Calculated properties

Within r2SCAN, V2BC (Cmcm) is found to have a volume of the unit cell of 145.4 Å³, a number of atoms in the cell of 16 and a volume per atom of 9.090 Å³. TiNbC2 (P4/mmm) was studied in revPBE, where its volume of the unit cell (4 atoms) equals 43.66 Å³. Within HSE06+D3, In5GaSe6 (Cm) is found to have a volume of the unit cell of 701.6 Å³ and a number of formula units Z of 2. AuSnBi2 (P4/nmm) was studied in r²SCAN+rVV10, where its volume of the unit cell (Z = 2) equals 228.3 Å³ and its volume per atom equals 28.54 Å³. HfTiGe2 (P21/m) was studied in PBEsol, where its volume of the unit cell equals 134.1 Å³ and its number of formula units Z equals 2. Within revPBE+D3, rock-salt PbSe (Fm-3m) is found to have a volume of the unit cell of 228.1 Å³ and a number of atoms in the cell of 8. Within r2SCAN, LaRhP (I4_1md) is found to have a volume of the unit cell (Z = 4) of 246.5 Å³. Within r²SCAN+rVV10, K2CuVTe4 (Fddd) is found to have a volume of the unit cell (64 atoms) of 2081 Å³. Sr6PbFe4O10Br4Cl2 (P-4m2) was studied in r²SCAN+U, where its volume of the unit cell equals 521.1 Å³ and its number of formula units Z equals 1. SrGaN (P4/nmm) was studied in PBEsol, where its volume of the unit cell (Z = 2) equals 108.9 Å³. Within PBEsol, K2Ca2PAs (P4mm) is found to have a volume of the unit cell of 188.7 Å³ and a number of formula units Z of 1. Within MEAM (force field), FeCo5 (P4/mmm) is found to have a volume of the unit cell (6 atoms) of 67.35 Å³. Within r2SCAN, RuNi2Zn3 (P4/mmm) is found to have a volume of the unit cell of 72.99 Å³ and a number of atoms in the cell of 6. MgCd2S2Te (P3m1) was studied in r2SCAN, where its volume of the unit cell equals 165.9 Å³ and its number of formula units Z equals 1. Within HSE06, KBiS2 (P-3m1) is found to have a volume of the unit cell of 110.2 Å³, a number of atoms in the cell of 4 and a volume per atom of 27.54 Å³. sillenite-type Bi12TiO20 was studied in optB88-vdW, where its volume of the unit cell equals 1076 Å³ and its number of formula units Z equals 2. Pd5SnTe2 (I4/mmm) was studied in r²SCAN+rVV10, where its volume of the unit cell equals 316.3 Å³ and its number of formula units Z equals 2. Rh2TiSn (I4/mmm) was studied in rev-vdW-DF2, where its volume of the unit cell equals 124.6 Å³ and its number of formula units Z equals 2. Bi2Se3 (R-3c) was studied in PET-MAD-S 1.6 (machine-learned potential), where its volume of the unit cell (hexagonal axes, 30 atoms) equals 941.2 Å³. KMgP3O9 (R3) was studied in r2SCAN, where its volume of the unit cell (hexagonal axes, Z = 3) equals 629.2 Å³ and its volume per atom equals 14.98 Å³. Within PET-OMAD-S (machine-learned potential), SrPd2P2 (I4/mmm) is found to have a volume of the unit cell (10 atoms) of 171.5 Å³. Within r²SCAN+rVV10, Ga2B2N3As (R3m) is found to have a volume of the unit cell (hexagonal axes) of 256.9 Å³ and a number of formula units Z of 3. SrPb2IrO6 (P2_1/c) was studied in r2SCAN, where its volume of the unit cell (Z = 2) equals 299.8 Å³ and its volume per atom equals 14.99 Å³. Within r2SCAN, La3N2Cl (P6_3/mmc) is found to have a volume of the unit cell of 252.6 Å³ and a number of formula units Z of 2.